Simulation summary

Ba(BF4)F (Pmn21, orthorhombic) | DFT (r2SCAN) | ΔHf: -3.7 eV/atom
V3P2 (P4/m, tetragonal) | DFT (r2SCAN) | ΔHf: -0.9 eV/atom
NaCr3O8 (C2/m, monoclinic) | r2SCAN+U | ΔHf: -1.9 eV/atom
Ti4SiC5 (R3m) | MS1 (remark: doubtful: it includes the strain energy of another functional's geometry) | ΔHf: 0.3 eV/atom
Sc6PdZn3 (P21/m) | DFT (r2SCAN) | ΔHf: -0.4 eV/atom
Mg3Sc4O9 (C2/m, monoclinic) | DFT (PBEsol) | ΔHf: -3.2 eV/atom
Cs2SeCl2F4 (I4/mmm, tetragonal) | r2SCAN+rVV10 | ΔHf: -2.1 eV/atom
BaYb2Sb2 (P-3m1, trigonal) | r2SCAN+rVV10 | ΔHf: -1.2 eV/atom
SrNiSn2Ge (I4mm, tetragonal) | r2SCAN+rVV10 | ΔHf: -0.5 eV/atom
Ca2MgHf9N3 (P-3m1, trigonal) | SevenNet-0 (machine-learned potential) | ΔHf: -0.7 eV/atom
CaLaNi (I4mm, tetragonal) | MACE-MPA-0 (machine-learned potential) | ΔHf: -0.1 eV/atom
FeRh3Pt2 (P4/mmm, tetragonal) | DFT (r2SCAN) | ΔHf: -0.1 eV/atom
LaInC (P4/nmm, tetragonal) | rMS-RPBEl | ΔHf: 0.3 eV/atom
WSb2O6 (Pc) | hybrid DFT (HSE06) | ΔHf: -1.7 eV/atom
ZrTaSe2Te2 (P3m1, trigonal) | hybrid DFT (HSE06) (remark: doubtful: it includes the strain energy of another functional's geometry) | ΔHf: -0.9 eV/atom
K2ZnI4 (P21) | r2SCAN+rVV10 | ΔHf: -1.3 eV/atom